{"formula": "MgCd4SeS4", "sg": "I-4", "xc": "PBEsol+D3(BJ)", "remark": "doubtful: it includes the strain energy of another functional's geometry", "ΔH_mix relative to MgCd4S5 (I-4) and MgCd4Se5 (I-4) [meV atom⁻¹]": -3.086}